Calculated properties

We ran r²SCAN on SnS, doped with 10^19.6 cm⁻³ Na, grown at 550 °C with anion share 1 (remark: in holes, at the solubility limit) and found that its log10 of the doping limit per cm³ is 20.55.

We ran r²SCAN on MoS2 grown at 1100 °C (anion share 0.6) with Nb at a doping level of 10^19 cm⁻³ (remark: in holes, at the solubility limit) and found that its log10 of the doping limit per cm³ is 20.75.